Compound & Space group & Method & Remark & Result \\
\hline
tetragonal PZT 50/50 & P4mm & rev-vdW-DF2 & - & volume of the conventional unit cell 139.2 Å³; number of atoms in the cell 10 \\
rhombohedral BaHgF4 & R-3m & GGA-PBEsol & - & cell volume V (hexagonal axes) 302.6 Å³; number of atoms in the cell 18 \\
Co3Si5 & C2/m & r²SCAN & - & volume of the unit cell 1334 Å³; number of atoms in the cell 112 \\
cubic Cs2RbAsF6 & Fm-3m & GGA-PBEsol & - & conventional cell volume 827.4 Å³; number of atoms in the cell 40; volume per atom 20.69 Å³ \\
monoclinic Tl3AsSe2S & Cm & SevenNet-l3i5 (machine-learned potential) & - & unit cell volume (Z = 2) 437.4 Å³ \\
triclinic C6H10N4O & P-1 & HSE06+D3 & - & unit-cell volume (Z = 2) 419.1 Å³ \\
monoclinic BaAg2SiSe3S & Cm & PET-OMat-S+D3(BJ) (machine-learned potential) & - & unit cell volume (16 atoms) 396.1 Å³ \\
tetragonal Mn3Fe3Co2Ni2 & P4mm & BEEF-vdW & doubtful & unit cell volume (10 atoms) 113.3 Å³ \\
orthorhombic Mg2YB6 & Cmmm & GGA-PBEsol & - & volume of the unit cell 186.0 Å³; number of atoms in the cell 18 \\
HfWSi & P3m1 & vdW-DF2 & - & unit cell volume 56.89 Å³; number of formula units Z 1 \\
monoclinic Ge5Se5S & Cm & PET-OMAD-S (machine-learned potential) & - & unit-cell volume 473.8 Å³; number of atoms in the cell 22 \\
Mn5ZnGa4 & P4/mmm & r²SCAN & - & conventional cell volume 140.9 Å³; number of formula units Z 1 \\
hexagonal Zr3Ag2PdAl3 & P-62m & BLYP & - & unit cell volume 174.0 Å³; number of atoms in the cell 9; volume per atom 19.34 Å³ \\
CaTe & Pm-3m & GGA-PBEsol & - & unit cell volume (2 atoms) 57.78 Å³ \\
hexagonal Sc10Sb3Te3 & P-62m & r²SCAN & - & conventional cell volume (16 atoms) 365.0 Å³; volume per atom 22.81 Å³ \\
Ge11Si3 & R3 & r2SCAN+rVV10 & - & cell volume (hexagonal axes, Z = 3) 922.3 Å³; volume per atom 21.96 Å³ \\